First-principles data

Calculations on monoclinic PtY4Te2S (P2/m) with DFT-HSE06 yield a computed band gap of 0.00 eV.